## C<sub>22</sub>H<sub>38</sub>Cl<sub>2</sub>O<sub>8</sub>P<sub>2</sub>Pt (P-1, no. 2)
r2SCAN+rVV10 results
electric field gradient V<sub>zz</sub> at P: 9.77 ×10²¹ V/m²
EFG asymmetry (P): 0.62
electric field gradient V<sub>zz</sub> at Cl: 23.6 ×10²¹ V/m²
EFG asymmetry (Cl): 0.18
abs(C<sub>Q</sub>) for Cl: 46.7 MHz
highest nuclear quadrupole resonance frequency of chlorine: 23.5 MHz

## Ag<sub>2</sub>BaO<sub>2</sub> (I4<sub>1</sub>/amd, no. 141)
r2SCAN results
electric field gradient V<sub>zz</sub> at Ag: -21.6 ×10²¹ V/m²
EFG asymmetry (Ag): 0.47
electric field gradient V<sub>zz</sub> at Ba: -13.8 ×10²¹ V/m²
EFG asymmetry (Ba): 0.00
abs(C<sub>Q</sub>) for Ba: 78.7 MHz
highest nuclear quadrupole resonance frequency of barium: 39.4 MHz

## Ga<sub>4</sub>Ir<sub>4</sub>Mg<sub>3</sub> (Immm, no. 71)
r2SCAN results
electric field gradient V<sub>zz</sub> at Ga: -12.7 ×10²¹ V/m²
EFG asymmetry (Ga): 0.03
abs(C<sub>Q</sub>) for Ga: 52.6 MHz
highest nuclear quadrupole resonance frequency of gallium: 26.3 MHz

## cubic perovskite RuBaO<sub>3</sub> (Pm-3m, no. 221)
r2SCAN results
electric field gradient V<sub>zz</sub> at Ba: -0.09 ×10²¹ V/m²
EFG asymmetry (Ba): 0.04
abs(C<sub>Q</sub>) for Ba: 0.520 MHz
highest nuclear quadrupole resonance frequency of barium: 0.260 MHz
electric field gradient V<sub>zz</sub> at O: 11.6 ×10²¹ V/m²
EFG asymmetry (O): 0.00

## InCo<sub>2</sub>Sc (Pmma, no. 51)
r2SCAN results
electric field gradient V<sub>zz</sub> at Sc: 2.69 ×10²¹ V/m²
EFG asymmetry (Sc): 0.49
abs(C<sub>Q</sub>) for Sc: 14.3 MHz
highest nuclear quadrupole resonance frequency of scandium: 2.99 MHz
electric field gradient V<sub>zz</sub> at In: 5.03 ×10²¹ V/m²
EFG asymmetry (In): 0.93

## Al<sub>2</sub>Rh<sub>3</sub>Mg (P4/mmm, no. 123)
r2SCAN results
electric field gradient V<sub>zz</sub> at Mg: 0.19 ×10²¹ V/m²
EFG asymmetry (Mg): 0.00
abs(C<sub>Q</sub>) for Mg: 0.906 MHz
highest nuclear quadrupole resonance frequency of magnesium: 0.272 MHz
electric field gradient V<sub>zz</sub> at Al: -0.16 ×10²¹ V/m²
EFG asymmetry (Al): 0.00

## SnCu<sub>2</sub>I<sub>4</sub> (C2/m, no. 12)
r2SCAN+rVV10 results
electric field gradient V<sub>zz</sub> at Cu: 7.48 ×10²¹ V/m²
EFG asymmetry (Cu): 0.05
abs(C<sub>Q</sub>) for Cu: 39.8 MHz
highest nuclear quadrupole resonance frequency of copper: 19.9 MHz
electric field gradient V<sub>zz</sub> at Sn: 1.22 ×10²¹ V/m²
EFG asymmetry (Sn): 0.11

## AgYSrTe<sub>2</sub>Se (Cmcm, no. 63)
r2SCAN+rVV10 results
electric field gradient V<sub>zz</sub> at Ag: 0.82 ×10²¹ V/m²
EFG asymmetry (Ag): 0.97
electric field gradient V<sub>zz</sub> at Sr: -1.32 ×10²¹ V/m²
EFG asymmetry (Sr): 0.21
abs(C<sub>Q</sub>) for Sr: 9.75 MHz
highest nuclear quadrupole resonance frequency of strontium: 1.62 MHz

## LiYUSe4 (Imma)
r2SCAN+rVV10 results
electric field gradient V<sub>zz</sub> at Li: -0.022 ×10²¹ V/m²
EFG asymmetry (Li): 0.51
abs(C<sub>Q</sub>) for Li: 0.021 MHz
highest nuclear quadrupole resonance frequency of lithium: 0.011 MHz
electric field gradient V<sub>zz</sub> at Y: 0.97 ×10²¹ V/m²
EFG asymmetry (Y): 0.05

## ScMn3Si2 (P6/mmm)
r2SCAN results
electric field gradient V<sub>zz</sub> at Sc: -0.25 ×10²¹ V/m²
EFG asymmetry (Sc): 0.59
abs(C<sub>Q</sub>) for Sc: 1.35 MHz
highest nuclear quadrupole resonance frequency of scandium: 0.279 MHz
electric field gradient V<sub>zz</sub> at Mn: -4.37 ×10²¹ V/m²
EFG asymmetry (Mn): 0.71

## Bi<sub>2</sub>NiSr (C2/m, no. 12)
r2SCAN+rVV10 results
electric field gradient V<sub>zz</sub> at Sr: -2.49 ×10²¹ V/m²
EFG asymmetry (Sr): 0.02
abs(C<sub>Q</sub>) for Sr: 18.3 MHz
highest nuclear quadrupole resonance frequency of strontium: 3.06 MHz
electric field gradient V<sub>zz</sub> at Ni: 2.00 ×10²¹ V/m²
EFG asymmetry (Ni): 0.12

## CrY<sub>3</sub>O<sub>6</sub> (R-3, no. 148)
r2SCAN+U results
electric field gradient V<sub>zz</sub> at Y: -6.15 ×10²¹ V/m²
EFG asymmetry (Y): 0.35

## NaTaS3 (C2/c)
r2SCAN results
electric field gradient V<sub>zz</sub> at Ta: 9.81 ×10²¹ V/m²
EFG asymmetry (Ta): 0.88
abs(C<sub>Q</sub>) for Ta: 752 MHz
highest nuclear quadrupole resonance frequency of tantalum: 148 MHz

## NaCoF3 (Pnma)
r2SCAN+U results
electric field gradient V<sub>zz</sub> at Na: -0.69 ×10²¹ V/m²
EFG asymmetry (Na): 0.47
abs(C<sub>Q</sub>) for Na: 1.75 MHz
highest nuclear quadrupole resonance frequency of sodium: 0.905 MHz
electric field gradient V<sub>zz</sub> at Co: 9.54 ×10²¹ V/m²
EFG asymmetry (Co): 0.32

## HfMgNa<sub>2</sub>Se<sub>4</sub> (P2/m, no. 10)
r2SCAN results
electric field gradient V<sub>zz</sub> at Mg: 0.60 ×10²¹ V/m²
EFG asymmetry (Mg): 0.02
abs(C<sub>Q</sub>) for Mg: 2.91 MHz
highest nuclear quadrupole resonance frequency of magnesium: 0.873 MHz
electric field gradient V<sub>zz</sub> at Hf: -12.0 ×10²¹ V/m²
EFG asymmetry (Hf): 0.04

## HgKBC<sub>3</sub>N<sub>3</sub>Cl (P2<sub>1</sub>/c, no. 14)
r2SCAN results
electric field gradient V<sub>zz</sub> at Cl: 16.1 ×10²¹ V/m²
EFG asymmetry (Cl): 0.13
abs(C<sub>Q</sub>) for Cl: 31.8 MHz
highest nuclear quadrupole resonance frequency of chlorine: 16.0 MHz

## LaPd2Bi2 (P4/nmm)
r2SCAN+rVV10 results
electric field gradient V<sub>zz</sub> at La: 0.89 ×10²¹ V/m²
EFG asymmetry (La): 0.00
abs(C<sub>Q</sub>) for La: 4.41 MHz
highest nuclear quadrupole resonance frequency of lanthanum: 0.945 MHz

## Sn<sub>3</sub>Rh<sub>9</sub>Ca<sub>3</sub>Si<sub>2</sub> (P-62m, no. 189)
r2SCAN results
electric field gradient V<sub>zz</sub> at Si: -2.05 ×10²¹ V/m²
EFG asymmetry (Si): 0.00

## YBi2MnO6 (P1)
r2SCAN+U results
electric field gradient V<sub>zz</sub> at Y: -6.83 ×10²¹ V/m²
EFG asymmetry (Y): 0.70
electric field gradient V<sub>zz</sub> at Mn: 0.78 ×10²¹ V/m²
EFG asymmetry (Mn): 0.89
abs(C<sub>Q</sub>) for Mn: 6.21 MHz
highest nuclear quadrupole resonance frequency of manganese: 1.67 MHz

## ZnPtLa (P-6m2, no. 187)
r2SCAN results
electric field gradient V<sub>zz</sub> at La: -4.99 ×10²¹ V/m²
EFG asymmetry (La): 0.00
abs(C<sub>Q</sub>) for La: 24.9 MHz
highest nuclear quadrupole resonance frequency of lanthanum: 5.33 MHz
electric field gradient V<sub>zz</sub> at Zn: 9.67 ×10²¹ V/m²
EFG asymmetry (Zn): 0.00

## Y2Zn2Sn (P4/mbm)
r2SCAN results
electric field gradient V<sub>zz</sub> at Y: -9.24 ×10²¹ V/m²
EFG asymmetry (Y): 0.21
electric field gradient V<sub>zz</sub> at Zn: -6.88 ×10²¹ V/m²
EFG asymmetry (Zn): 0.67
abs(C<sub>Q</sub>) for Zn: 20.3 MHz
highest nuclear quadrupole resonance frequency of zinc: 5.67 MHz

## Na<sub>2</sub>CuN<sub>4</sub>O<sub>12</sub> (P2<sub>1</sub>/c, no. 14)
r2SCAN+U results
electric field gradient V<sub>zz</sub> at Na: 0.57 ×10²¹ V/m²
EFG asymmetry (Na): 0.40
abs(C<sub>Q</sub>) for Na: 1.43 MHz
highest nuclear quadrupole resonance frequency of sodium: 0.734 MHz
electric field gradient V<sub>zz</sub> at Cu: -10.3 ×10²¹ V/m²
EFG asymmetry (Cu): 0.08

## AlCuPdMg<sub>3</sub>Y<sub>3</sub> (P-6, no. 174)
r2SCAN results
electric field gradient V<sub>zz</sub> at Y: 4.09 ×10²¹ V/m²
EFG asymmetry (Y): 0.25
electric field gradient V<sub>zz</sub> at Mg: 0.18 ×10²¹ V/m²
EFG asymmetry (Mg): 0.53
abs(C<sub>Q</sub>) for Mg: 0.890 MHz
highest nuclear quadrupole resonance frequency of magnesium: 0.254 MHz

## ZnTlCsBr<sub>4</sub> (P2<sub>1</sub>/m, no. 11)
r2SCAN+rVV10 results
electric field gradient V<sub>zz</sub> at Cs: 3.17 ×10²¹ V/m²
EFG asymmetry (Cs): 0.20
abs(C<sub>Q</sub>) for Cs: 0.263 MHz
highest nuclear quadrupole resonance frequency of cesium: 0.056 MHz
electric field gradient V<sub>zz</sub> at Tl: 7.71 ×10²¹ V/m²
EFG asymmetry (Tl): 0.32